Within r²SCAN, LuMnRh2 (Fm-3m) is found to have a net spin moment of 1.15 μB per atom.
Within r²SCAN+rVV10, tetragonal LaMgBi2 (P4/mmm) is found to have a total DOS at the Fermi energy calculated with SOC of 0.53 per eV per atom.
orthorhombic TaW4Ru (Cmm2) was studied in HSE, where its computed band-gap energy equals 0.00 eV.
The (101) face of monoclinic Si6O11(C4H10N2)(OH)2 (C2/c) was studied in r²SCAN, where its specific surface energy equals 1.22 J/m^2.